C16H18N2Zn (P-1) by r²SCAN+rVV10 -> electron effective mass for density of states calculations 6.2 m_0, electron effective density of states (Nc) at room temperature 3.9e+20 per cm³, spacing of the two lowest CBs 0.09 eV, effective mass of holes 10 m_0, hole DOS mass m<sub>dh</sub> 9.2 m_0, effective valence band density of states (300 K) 7e+20 per cm³
ErK<sub>3</sub>Sb<sub>2</sub>O<sub>6</sub> (P-3m1, No. 164) by r2SCAN -> electron effective mass for density of states calculations 1.2 m_0, electron effective density of states (Nc) at room temperature 3.2e+19 per cm³, spacing of the two lowest CBs 1.12 eV, effective mass of holes 1.3 m_0, hole DOS mass m<sub>dh</sub> 1.3 m_0, effective valence band density of states (300 K) 3.5e+19 per cm³
CuInF6 (R-3) by r2SCAN -> electron effective mass for density of states calculations 20 m_0, electron effective density of states (Nc) at room temperature 2.3e+21 per cm³, energy of the next same-spin conduction band above the lowest conduction band 0.03 eV, effective mass of holes 27 m_0, hole DOS mass m<sub>dh</sub> 28 m_0, effective valence band density of states (300 K) 3.8e+21 per cm³
C13H13NO5 (Pc) by r²SCAN+rVV10 -> electron effective mass for density of states calculations 5.7 m_0, electron effective density of states (Nc) at room temperature 3.4e+20 per cm³, spacing of the two lowest CBs 0.00 eV, effective mass of holes 9.5 m_0, hole DOS mass m<sub>dh</sub> 8.3 m_0, effective valence band density of states (300 K) 6e+20 per cm³